Computed values

## L10 CoNi
DFT (r2SCAN) results
net moment: 2.59 μB/formula unit

## 1T-chromium diselenide
rev-vdW-DF2 results
net moment: 2.21 μB/formula unit

## V3GeC2 (P63/mmc)
DFT (r2SCAN) results
net moment: 0.00 μB/formula unit

## α-antimony tritelluride
r²SCAN+D3 results
net moment: 0.00 μB/formula unit